Simulation summary

compound & space group & method & remark & energy difference ΔE with respect to the trigonal prismatic 2H phase [meV per atom] \\
\hline
3R-MoTe2 & R3m & DFT-HSE06 & doubtful: it includes the strain energy of another functional's geometry & 3.49 \\